DFT results

CuWS4 (P2/c, No. 13), P = 6 GPa by HISS+SOC => density of states within about 0.4 eV of the Fermi level 0.355 states/eV per atom
Cu15In4 (P4/mmm, No. 123), point defect Pd(Cu) (site 4 of 6), doped with 6.67% palladium by hybrid DFT (HSE06) => density of states within about 0.4 eV of the Fermi level 0.244 states/eV per atom
CaLaPt4 (F-43m, No. 216) by r²SCAN+SOC => density of states within about 0.4 eV of the Fermi level 0.570 states/eV per atom
FePd2PtNi4 (Pm, No. 6) by BEEF-vdW => density of states within about 0.4 eV of the Fermi level 1.152 states/eV per atom, spin polarisation near the Fermi level -55.30 %, largest spin moment on one atom 3.073 μB
Ti4TaNbP2 (Amm2) by DFT (r2SCAN) => density of states within about 0.4 eV of the Fermi level 0.657 states/eV per atom, shear modulus (Hill average) 93.82 GPa, Young's modulus (Hill average) 239.2 GPa, energy of mixing from Ti2TaP and Ti2NbP in the Cmcm structure 0.164 meV/atom, Poisson's ratio (Hill average) 0.275, longitudinal speed of sound in a polycrystal 6.541 km/s
Co6AlGa (P4/mmm, No. 123), (1,1) superlattice by MS-PBEl => density of states within about 0.4 eV of the Fermi level 0.558 states/eV per atom, spin polarisation near the Fermi level -35.82 %, largest spin moment on one atom 1.592 μB
MgRuAs (P-62m, No. 189) by DFT-PBEsol => density of states within about 0.4 eV of the Fermi level 0.472 states/eV per atom
MnPdAl2 (P4/mmm), neutral Mn-on-Pd antisite, 32-atom cell by vdW-DF-cx => density of states within about 0.4 eV of the Fermi level 0.581 states/eV per atom, spin polarisation near the Fermi level -31.77 %, net spin moment of the cell 19.9 μB, largest spin moment on one atom 2.599 μB